{"compound": "monoclinic CuBi2SbO6", "space_group": "P21/c", "system": "Bi antisite on the Cu site, at the allowed chemical potentials that minimize its formation energy", "method": "r2SCAN with HSE06 band edges", "remark": "further charges may be stable", "ΔE_f(q = +2) with the Fermi energy at the VBM [eV]": -1.20, "ΔE_f(q = +1) with the Fermi energy at the VBM [eV]": 0.62, "ΔE_f(q = 0) with the Fermi energy at the VBM [eV]": 2.29}
{"compound": "a-Ge36Si17Sb16Te31", "method": "r2SCAN+rVV10", "remark": "a learned potential made the glass; this method failed its lab check; its conductivities tend to be low", "Allen-Feldman thermal conductivity at 300 K [W m⁻¹ K⁻¹]": 0.163, "thermal diffusivity a (T = 300 K) [mm²/s]": 0.124}
{"compound": "monoclinic GeNb2O6", "space_group": "C2/c", "method": "HSE", "theoretical smallest direct gap [eV]": 2.80, "theoretical E_g (with SOC) [eV]": 2.73}
{"compound": "Y3Hf3Rh9Si2", "space_group": "P-62m", "method": "r²SCAN", "DOS at the Fermi level (SOC included) [per eV per atom]": 0.25, "cohesive energy per atom with spin-orbit coupling (SOC) [eV per atom]": 6.14}
{"compound": "trigonal Ta6CN", "space_group": "P-31c", "method": "r²SCAN", "real part ε_1 of the complex permittivity for 633 nm light": 6.0, "optical dielectric constant (imaginary part, 633 nm)": 24}
{"compound": "orthorhombic Th2O9P2", "space_group": "Cmce", "method": "HSE", "theoretical band gap [eV]": 7.0}
{"compound": "Ca–Ge(110) interface", "method": "r2SCAN with HSE06 band edges", "Φ_Bn [eV]": 0.56, "Φ_Bp [eV]": 0.09}
{"compound": "tetragonal ordered ZrW0.5Mo0.5", "space_group": "P4mm", "method": "LDA", "E_form [eV per atom]": 0.0}